Calculated properties

HSE06 predicts that ordered CuGaS0.5Te1.5 (C2, #5) has a shortest Cu nearest-neighbour distance of 2.320 Å and a maximum first-shell bond length around copper of 2.637 Å.